First-principles data

HSE06 run on trigonal Sr3TeSe2 in P-3m1, no. 164 finished: electronic permittivity = 4.92, refractive index = 2.22, birefringence = 0.008, reflectance below the gap = 0.143, electronic polarisability = 26.4 Å³ per formula unit
HSE06 run on CuCo2F9 in C2 finished: electronic permittivity = 3.23, refractive index = 1.80, birefringence = 0.018, reflectance below the gap = 0.081, electronic polarisability = 16.5 Å³ per formula unit
r²SCAN+rVV10 and HSE06 run on orthorhombic barium bismuth iron sulfide (Ba2BiFeS5) in Pnma, no. 62 finished: electronic permittivity = 6.20, ionic permittivity = 8.07, refractive index = 2.49, birefringence = 0.044, reflectance below the gap = 0.182, electronic polarisability = 36.0 Å³ per formula unit
HSE06 run on junitoite (CaZn2Si2O7·H2O) finished: electronic permittivity = 2.73, refractive index = 1.65, birefringence = 0.010, reflectance below the gap = 0.060, electronic polarisability = 14.6 Å³ per formula unit [measured: CaZn2Si2O7(H2O) (junitoite): refractive index 1.664 (at 589 nm)]
r2SCAN run on orthorhombic holmium tungsten boride (HoWB4) in Pbam, no. 55 finished: electronic permittivity = 29.5, ionic permittivity = 5.91, refractive index = 5.44, birefringence = 0.516, reflectance below the gap = 0.475, electronic polarisability = 13.6 Å³ per formula unit
HSE06 run on rhombohedral calcium bismuth iron oxide (CaBi2FeO6) in R3, no. 146 finished: electronic permittivity = 6.52, refractive index = 2.55, birefringence = 0.185, reflectance below the gap = 0.191, electronic polarisability = 21.6 Å³ per formula unit
HSE06 run on orthorhombic strontium selenogallate (SrGa2Se4) in Cccm, no. 66 finished: electronic permittivity = 5.66, refractive index = 2.38, birefringence = 0.289, reflectance below the gap = 0.167, electronic polarisability = 27.0 Å³ per formula unit
HSE06 run on monoclinic strontium scandium ruthenium oxide (Sr2ScRuO6) in C2/m, no. 12 finished: electronic permittivity = 5.19, refractive index = 2.28, birefringence = 0.011, reflectance below the gap = 0.152, electronic polarisability = 17.6 Å³ per formula unit